Computed values

According to r2SCAN, monoclinic Ag2 Ba1 Se2 Si1 Te2 [C2, no. 5] has a r2SCAN band gap before spin-orbit correction of 0.39 eV.
At the r2SCAN level, monoclinic F5 Lu1 Pb1 [C2/c, no. 15] shows a r2SCAN band gap before spin-orbit correction of 5.56 eV.
According to r2SCAN, rhombohedral B1 Br1 O3 Zn2 [R$\bar{3}$c, no. 167] has a r2SCAN band gap before spin-orbit correction of 3.82 eV.
According to r2SCAN, trigonal Ga5 La3 O14 Zr1 [P321, no. 150] has a r2SCAN band gap before spin-orbit correction of 4.52 eV.
At the r2SCAN level, tetragonal Li6 S2 Te1 [I4/mmm, no. 139] shows a r2SCAN band gap before spin-orbit correction of 2.81 eV.
According to r2SCAN, RbOsO4F [C2/m] has a r2SCAN band gap before spin-orbit correction of 3.04 eV.
According to r2SCAN, orthorhombic As1 H2 Rb1 Zn2 [Cmcm, no. 63] has a r2SCAN band gap before spin-orbit correction of 2.02 eV.
According to r2SCAN, orthorhombic Br1 Lu1 Po1 [Pmmn, no. 59] has a r2SCAN band gap before spin-orbit correction of 1.08 eV.
At the r2SCAN level, trigonal Hf2 Li6 N6 Zr1 [P$\bar{3}$1m, no. 162] shows a r2SCAN band gap before spin-orbit correction of 2.20 eV.
According to r2SCAN, C5H8IN3 [P21/c] has a r2SCAN band gap before spin-orbit correction of 2.06 eV.
According to r2SCAN, tetragonal Cd3 Hg2 S4 Se1 [I$\bar{4}$m2, no. 119] has a r2SCAN band gap before spin-orbit correction of 0.53 eV.
According to r2SCAN, rhombohedral Br6 La1 Li1 Na2 [R3, no. 146] has a r2SCAN band gap before spin-orbit correction of 4.44 eV.
At the r2SCAN level, monoclinic Cl4 Cs2 F2 Th1 [C2/m, no. 12] shows a r2SCAN band gap before spin-orbit correction of 5.68 eV.
According to r2SCAN, monoclinic PZT 75/25 [Pm, no. 6] has a r2SCAN band gap before spin-orbit correction of 3.27 eV.
According to r2SCAN, tetragonal Br2 Cs2 F4 Pt1 [I4/mmm, no. 139] has a r2SCAN band gap before spin-orbit correction of 1.70 eV.
At the r2SCAN level, C4H8CdO6 [P21/c] shows a r2SCAN band gap before spin-orbit correction of 5.11 eV.
At the r2SCAN level, tetragonal Fr1 Li1 Te1 [P4/nmm, no. 129] shows a r2SCAN band gap before spin-orbit correction of 2.48 eV.
According to r2SCAN, triclinic C$_{26}$H$_{24}$N$_{2}$O$_{4}$ [P$\bar{1}$, no. 2] has a r2SCAN band gap before spin-orbit correction of 3.85 eV.
According to r2SCAN, Rb2BiF7 [C2/c] has a r2SCAN band gap before spin-orbit correction of 2.90 eV.
At the r2SCAN level, triclinic magnesium indium selenide [P$\bar{1}$, no. 2] shows a r2SCAN band gap before spin-orbit correction of 1.46 eV.
At the r2SCAN level, monoclinic Cu1 S1 Te1 Y1 [P2$_{1}$/c, no. 14] shows a r2SCAN band gap before spin-orbit correction of 0.70 eV.
According to r2SCAN, Ga2S3 [P21/c] has a r2SCAN band gap before spin-orbit correction of 2.80 eV. In experiments on Ga2S3 (Cc), the band gap is 3.4 eV.
According to r2SCAN, tetragonal Hf2 In1 Ni2 Sb1 [I$\bar{4}$2d, no. 122] has a r2SCAN band gap before spin-orbit correction of 0.49 eV.
According to r2SCAN, triclinic C$_{28}$H$_{26}$N$_{4}$NiS$_{4}$ [P$\bar{1}$, no. 2] has a r2SCAN band gap before spin-orbit correction of 1.87 eV.
At the r2SCAN level, triclinic Ba6 Li2 O40 P12 Pb3 [P$\bar{1}$, no. 2] shows a r2SCAN band gap before spin-orbit correction of 4.64 eV.
According to r2SCAN, InAl(BO3)2 [R-3] has a r2SCAN band gap before spin-orbit correction of 4.83 eV.
At the r2SCAN level, trigonal Br2 Cl1 Rb3 [P$\bar{3}$m1, no. 164] shows a r2SCAN band gap before spin-orbit correction of 5.06 eV.
At the r2SCAN level, Ge2TeI2 [R-3m] shows a r2SCAN band gap before spin-orbit correction of 1.28 eV.
At the r2SCAN level, C32H28N2O6S2 [P-1] shows a r2SCAN band gap before spin-orbit correction of 2.44 eV.
At the r2SCAN level, monoclinic Ba1 Mo1 N3 [C2/m, no. 12] shows a r2SCAN band gap before spin-orbit correction of 0.68 eV.
At the r2SCAN level, Cu6TaNbSe8 [F-43m] shows a r2SCAN band gap before spin-orbit correction of 1.63 eV.
According to r2SCAN, orthorhombic Cl1 F1 H1 K1 [Ima2, no. 46] has a r2SCAN band gap before spin-orbit correction of 5.80 eV.